Calculated properties

We ran PBEsol on a (001)-oriented Pt<sub>2</sub>Fe surface (I4<sub>1</sub>/amd, No. 141) (film thickness 5.7 Å) and found that its workfunction is 5.29 eV.

We ran r2SCAN on a (110)-oriented Al<sub>3</sub>Pt<sub>4</sub>Sc<sub>2</sub> surface (Cmce, No. 64) and found that its workfunction is 4.30 eV.

We ran r2SCAN on a (010)-oriented CuZr<sub>6</sub>O surface (P-1, No. 2) (terminated by half a plane of O, with Zr beneath) and found that its workfunction is 3.36 eV.

When a (11-20)-oriented Ga<sub>2</sub>Pt<sub>2</sub>CaBa surface (P-3m1, No. 164) (film thickness 6.6 Å) is calculated with r2SCAN, the workfunction is 3.04 eV.

When a (101)-oriented Al<sub>4</sub>Ca surface (I4/mmm, No. 139) (Al-terminated, with Al and Al beneath) is calculated with r2SCAN, the workfunction is 4.45 eV.

We ran r2SCAN on a (01-18)-oriented η-Hf<sub>3</sub>N<sub>2</sub> surface and found that its workfunction is 2.75 eV.

When a (211)-oriented GaNiV<sub>6</sub> surface (Pm-3, No. 200) is calculated with r2SCAN, the workfunction is 4.10 eV.

We ran r2SCAN on a (331)-oriented Heusler MnCo<sub>2</sub>Ge surface and found that its workfunction is 4.28 eV.